Computed values

Compound; Space group; Theory; Volume of the conventional unit cell (hexagonal axes, Z = 3) [Å³]; Volume per atom [Å³]
BeHg4S4Te; R3m, rhombohedral; r2SCAN+D4; 750.0; 25.00